DFT results

| formula | space group | system | functional | result | experiment |
|---|---|---|---|---|---|
| HfFeRuSn | F-43m | - | DFT (r2SCAN) | phonon contribution to the entropy (T = 50 K) 8.0 J/(mol K); phonon contribution to the entropy (T = 100 K) 36.8 J/(mol K); phonon contribution to the entropy (T = 200 K) 89.2 J/(mol K); phonon contribution to the entropy (T = 298 K) 125.6 J/(mol K); phonon contribution to the entropy (T = 600 K) 193.2 J/(mol K); phonon contribution to the entropy (T = 1000 K) 243.6 J/(mol K) | - |
| Mn3FeNiSi5 | P212121 | double counting: fixed, bands: pbesol, kelvin: 600 | PBEsol+DMFT at 600 K with a fixed double counting | spectral weight on magnetic ions normalised to the total at the poorer edge of the DMFT energy gap, assigned 0 if there is no gap or a broad band sets it 0.00 %; electronic heat capacity coefficient by DMFT 49 mJ/(mol K²) | - |
| YbSi3 | I4/mmm | - | DFT (r2SCAN) | energy above the hull (EAH) 111 meV/atom; cohesion energy 4.31 eV atom⁻¹; DOS(EF) 0.56 per eV per atom; unrenormalized Sommerfeld coefficient γ0 5.24 mJ/(mol K²); crystallographic density Dx 6.28 g/cm³; spin-orbit-corrected formation energy per atom -0.317 eV atom⁻¹ | - |
| Dy3Ru2Ge3 | Cmcm | - | DFT (r2SCAN) | energy above the hull (EAH) 15 meV/atom; DOS(EF) 0.39 per eV per atom; unrenormalized Sommerfeld coefficient γ0 7.28 mJ/(mol K²); crystallographic density Dx 9.46 g/cm³ | - |
| V6W | R-3 | on the lattice of Ta6W | PBEsol+DMFT | electronic specific heat coefficient Cel/T 65.359 mJ/(mol K²) | - |
| ErCoO3 | Pnma | - | r2SCAN+U | phonon contribution to the entropy (T = 50 K) 5.0 J/(mol K); phonon contribution to the entropy (T = 100 K) 19.5 J/(mol K); phonon contribution to the entropy (T = 200 K) 54.5 J/(mol K); phonon contribution to the entropy (T = 298 K) 87.0 J/(mol K); phonon contribution to the entropy (T = 600 K) 160.5 J/(mol K); phonon contribution to the entropy (T = 1000 K) 221.0 J/(mol K) | - |
| EuCr(PO4)2 | C2/c | - | r2SCAN+U | energy above the hull (EAH) 2 meV/atom; DOS(EF) 0.43 per eV per atom; unrenormalized Sommerfeld coefficient γ0 12.2 mJ/(mol K²); crystallographic density Dx 4.56 g/cm³ | - |
| Tl2CrO4 | C2/m | - | DFT (r2SCAN) | phonon contribution to the entropy (T = 50 K) 60.9 J/(mol K); phonon contribution to the entropy (T = 100 K) 117.6 J/(mol K); phonon contribution to the entropy (T = 200 K) 193.2 J/(mol K); phonon contribution to the entropy (T = 298 K) 245.7 J/(mol K); phonon contribution to the entropy (T = 600 K) 352.1 J/(mol K); phonon contribution to the entropy (T = 1000 K) 436.8 J/(mol K) | Tl2CrO4 (orthorhombic, Pnma): standard entropy 247 J/(mol K) (298 K) |